* Ca2RuSnO6 [No. 123]: SCAN (remark: doubtful: a missing or small moment may come from starting with too little spin, or none) magnetic moment 0.00 μB/formula unit
* TlSb(PO4)2 [No. 147]: r2SCAN+rVV10 magnetic moment 0.00 μB/formula unit
* BiAlHf2Ti4O16 [P2/c]: r2SCAN+rVV10 magnetic moment 0.00 μB/formula unit
* MnCo5Ga2 [No. 139]: r²SCAN magnetic moment 10.46 μB/formula unit
* Be4AlC2N [No. 156]: r2SCAN+rVV10 magnetic moment 0.00 μB/formula unit
* Fe(SCN)2 [C2/m]: r2SCAN+rVV10 magnetic moment 0.00 μB/formula unit
* C15 LaPt2 [Fd-3m]: r2SCAN0 magnetic moment 0.00 μB/formula unit
* ScTi2B6 [No. 191]: GGA-PBE magnetic moment 0.00 μB/formula unit
* Na2Sr2Th3N6 [No. 166]: r2SCAN+rVV10 magnetic moment 0.00 μB/formula unit
* B8 AlP: r²SCAN magnetic moment 0.00 μB/formula unit
* Ni2CoSn [F-43m]: AM05 magnetic moment 0.00 μB/formula unit
* CrRh2Te4 [No. 12]: r²SCAN magnetic moment 0.00 μB/formula unit